Simulation summary

LiCu2VO4 [Pmn21] by r2SCAN meta-GGA -> conventional cell volume (16 atoms) 177.9 Å³